DFT results

1. orthorhombic ordered V$_3$Mo$_{0.5}$W$_{1.5}$ (Amm2): PBEsol+DMFT electronic heat capacity coefficient γ 14.000 mJ/(mol K²)
2. orthorhombic ScRhSi$_3$ (Cmmm): DFT-r2SCAN energy above hull 83 meV/atom, cohesive energy 5.37 eV/atom, states at Fermi level 0.39 per eV per atom, unenhanced Sommerfeld coefficient 4.60 mJ/(mol K²), density 4.67 g/cm³
3. monoclinic NaC$_2$O$_2$ (P2$_1$/c): DFT-r2SCAN isochoric heat capacity (50 K) 15.5 J/(mol K), isochoric heat capacity (100 K) 39.0 J/(mol K), isochoric heat capacity (200 K) 63.0 J/(mol K), isochoric heat capacity (298 K) 77.0 J/(mol K), isochoric heat capacity (600 K) 101.0 J/(mol K), isochoric heat capacity (1000 K) 113.5 J/(mol K)
4. cubic Ir$_2$BeGa (Fm$\bar{3}$m), element: Be: r2SCAN, harmonic, at constant volume harmonic heat capacity at 298 K by r2SCAN 90.4 J/(mol K)
5. orthorhombic CaYGa$_6$ (Pmm2): DFT-r2SCAN energy above hull 114 meV/atom, cohesive energy 3.34 eV/atom, states at Fermi level 0.34 per eV per atom, unenhanced Sommerfeld coefficient 6.40 mJ/(mol K²), density 5.75 g/cm³
6. Zr4RhAg (P4/mmm): DFT-r2SCAN energy above hull 0.0 meV/atom, cohesive energy 5.53 eV/atom, states at Fermi level 0.60 per eV per atom, unenhanced Sommerfeld coefficient 8.52 mJ/(mol K²), density 7.83 g/cm³
7. orthorhombic SrZn$_2$Sb$_2$ (Amm2): r2SCAN+rVV10 energy above hull 65 meV/atom, cohesive energy 2.71 eV/atom, states at Fermi level 0.08 per eV per atom, unenhanced Sommerfeld coefficient 0.95 mJ/(mol K²), density 5.63 g/cm³, formation energy with spin-orbit coupling -0.528 eV/atom
8. SrMg2Cu2Sn2 (R-3m): DFT-r2SCAN energy above hull 42 meV/atom, cohesive energy 3.12 eV/atom, states at Fermi level 0.23 per eV per atom, unenhanced Sommerfeld coefficient 3.78 mJ/(mol K²), density 5.29 g/cm³, formation energy with spin-orbit coupling -0.336 eV/atom
9. rhombohedral Pa$_4$NpO$_{10}$ (R$\bar{3}$m): DFT-r2SCAN cohesive energy 7.73 eV/atom, states at Fermi level 0.36 per eV per atom, unenhanced Sommerfeld coefficient 12.9 mJ/(mol K²), density 10.69 g/cm³
10. orthorhombic BeSiN2 (Pna21): r2SCAN, harmonic ratio of the lowest phonon gap's upper edge to its lower (1 if there is no gap) by r2SCAN 1, zero-point energy by r2SCAN 117.5 meV per atom, vibrational entropy at 298 K by r2SCAN 28.4 J/(mol K)
11. rhombohedral Pd$_2$CuAg (R3m): DFT-r2SCAN energy above hull 33 meV/atom, cohesive energy 3.81 eV/atom, states at Fermi level 0.48 per eV per atom, unenhanced Sommerfeld coefficient 4.48 mJ/(mol K²), density 10.85 g/cm³
12. tetragonal MgMnPd$_{14}$ (P4/mmm): DFT-r2SCAN energy above hull 8 meV/atom, cohesive energy 4.12 eV/atom, states at Fermi level 1.01 per eV per atom, unenhanced Sommerfeld coefficient 38.2 mJ/(mol K²), density 10.89 g/cm³
13. LaYSc6 (P-6m2): DFT-r2SCAN energy above hull 53 meV/atom, cohesive energy 3.97 eV/atom, states at Fermi level 1.13 per eV per atom, unenhanced Sommerfeld coefficient 21.36 mJ/(mol K²), density 3.75 g/cm³
14. huntite-type NdGa$_3$(BO$_3$)$_4$: DFT-r2SCAN isochoric heat capacity (50 K) 36 J/(mol K), isochoric heat capacity (100 K) 112 J/(mol K), isochoric heat capacity (200 K) 236 J/(mol K), isochoric heat capacity (298 K) 310 J/(mol K), isochoric heat capacity (600 K) 420 J/(mol K), isochoric heat capacity (1000 K) 466 J/(mol K)
15. orthorhombic Sr$_4$Ga$_3$Si (Pmm2): DFT-r2SCAN energy above hull 24 meV/atom, cohesive energy 3.05 eV/atom, states at Fermi level 0.71 per eV per atom, unenhanced Sommerfeld coefficient 13.44 mJ/(mol K²), density 4.02 g/cm³
16. SrCuAg (P-6m2): DFT-r2SCAN energy above hull 62 meV/atom, cohesive energy 2.99 eV/atom, states at Fermi level 0.36 per eV per atom, unenhanced Sommerfeld coefficient 2.52 mJ/(mol K²), density 5.88 g/cm³
17. trigonal Pd$_3$CuAg$_2$ (P$\bar{3}$m1): DFT-r2SCAN energy above hull 21 meV/atom, cohesive energy 3.73 eV/atom, states at Fermi level 0.46 per eV per atom, unenhanced Sommerfeld coefficient 6.60 mJ/(mol K²), density 10.97 g/cm³
18. hexagonal Mn$_3$Ge: DFT-r2SCAN vibrational entropy (50 K) 8.0 J/(mol K), vibrational entropy (100 K) 36.4 J/(mol K), vibrational entropy (200 K) 88.8 J/(mol K), vibrational entropy (298 K) 125.2 J/(mol K), vibrational entropy (600 K) 192.8 J/(mol K), vibrational entropy (1000 K) 243.2 J/(mol K)
19. hexagonal TiAg$_2$ (P6/mmm): DFT-PBEsol entropy at 298.15 K 112.47 J/(mol K)
20. MoVTe4 (P-6m2), -4.5% uniaxial strain along [1-100], other dimensions held: PBEsol+DMFT electronic heat capacity coefficient γ 18.870 mJ/(mol K²)
21. Ba2Fe2O5 (Imma): a learned potential, harmonic, on a structure that the potential relaxed and DFT didn't ratio of the lowest phonon gap's upper edge to its lower (1 if there is no gap) by a learned potential 1.1, zero-point energy by a learned potential 53.0 meV per atom, vibrational entropy at 298 K by a learned potential 219.6 J/(mol K)
22. orthorhombic CaNi$_2$Si (Pmmn): DFT-r2SCAN energy above hull 0.0 meV/atom, cohesive energy 4.56 eV/atom, states at Fermi level 0.34 per eV per atom, unenhanced Sommerfeld coefficient 3.20 mJ/(mol K²), density 4.58 g/cm³
23. tetragonal TiCoCu (I4mm), (001) in-plane biaxial strain of +2.4%, no out-of-plane cell relaxation: PBEsol+DMFT electronic heat capacity coefficient γ 12.456 mJ/(mol K²)
24. W5Ru3 (Pm): PBEsol+DMFT electronic heat capacity coefficient γ 14.920 mJ/(mol K²)
25. cubic MgPdPtZn (F$\bar{4}$3m): DFT-r2SCAN energy above hull 34 meV/atom, cohesive energy 3.96 eV/atom, states at Fermi level 0.34 per eV per atom, unenhanced Sommerfeld coefficient 3.20 mJ/(mol K²), density 11.07 g/cm³, formation energy with spin-orbit coupling -0.698 eV/atom
26. tetragonal Ca$_2$Rh$_4$GaGe$_3$ (P$\bar{4}$m2): DFT-r2SCAN energy above hull 38 meV/atom, cohesive energy 4.85 eV/atom, states at Fermi level 0.43 per eV per atom, unenhanced Sommerfeld coefficient 10.1 mJ/(mol K²), density 7.27 g/cm³
27. cubic ScRuGa$_2$ (Fm$\bar{3}$m): DFT-r2SCAN energy above hull 74 meV/atom, cohesive energy 4.56 eV/atom, states at Fermi level 0.41 per eV per atom, unenhanced Sommerfeld coefficient 3.88 mJ/(mol K²), density 7.76 g/cm³
28. orthorhombic HfSn$_2$GeO$_8$ (Cmm2): DFT-r2SCAN lowest optical phonon at the zone centre (negative if imaginary) 102.8 cm⁻¹, mean linear thermal expansion coefficient at 300 K 3.500 10⁻⁶/K, mean Grüneisen parameter at 300 K 0.874, heat capacity at constant pressure at 300 K 220.9 J/(mol K), entropy at 298.15 K 204.5 J/(mol K)
29. hexagonal Hf$_3$Ti$_3$CoSeS (P$\bar{6}$): PBEsol+DMFT electronic heat capacity coefficient γ 13.977 mJ/(mol K²)
30. monoclinic Ba$_2$GaSnN (P2$_1$/m): r2SCAN+rVV10 energy above hull 0.0 meV/atom, cohesive energy 3.95 eV/atom, states at Fermi level 0.07 per eV per atom, unenhanced Sommerfeld coefficient 0.80 mJ/(mol K²), density 5.46 g/cm³, formation energy with spin-orbit coupling -0.805 eV/atom
31. B2 ScPt: PET-OMAD-S (machine-learned potential) mean linear thermal expansion coefficient at 300 K 14.83 10⁻⁶/K, mean Grüneisen parameter at 300 K 2.666, heat capacity at constant pressure at 300 K 49.42 J/(mol K), entropy at 298.15 K 85.90 J/(mol K)
32. NpRh2Si2 (I4/mmm): DFT-r2SCAN energy above hull 0.0 meV/atom, cohesive energy 5.96 eV/atom, states at Fermi level 0.54 per eV per atom, unenhanced Sommerfeld coefficient 6.40 mJ/(mol K²), density 9.96 g/cm³, formation energy with spin-orbit coupling -1.020 eV/atom